Simulation summary

We ran r2SCAN on Na4Ni3Ir5B8 (sodium nickel iridium boride) (space group P2, no. 3) and found that its net moment is 0.00 μB/formula unit.
We ran r2SCAN on ScMn3B2 (scandium manganese boride) (space group P6/mmm, no. 191) and found that its net moment is 6.15 μB/formula unit.
We ran r2SCAN+rVV10 on Sb5Se8 (space group F-43m, no. 216) and found that its net moment is 0.00 μB/formula unit.
We ran HSE06 on GdAgSi (gadolinium silver silicide) (space group P-62m, no. 189) (remark: other calculations of this phase find no net moment) and found that its net moment is 7.04 μB/formula unit.
When intermetallic CrPd2 (space group Fmmm, no. 69) is calculated with r2SCAN, the net moment is 0.00 μB/formula unit.
We ran PBEsol on Lu2FeCoC2 (lutetium iron cobalt carbide) (space group Pmmm, no. 47) and found that its net moment is 0.00 μB/formula unit.
When Cu2In2O5 (space group P2/c) is calculated with r2SCAN+U, the net moment is 0.00 μB/formula unit.
When Co2Pt6Ni (space group Fmmm) is calculated with r2SCAN+rVV10, the net moment is 7.25 μB/formula unit.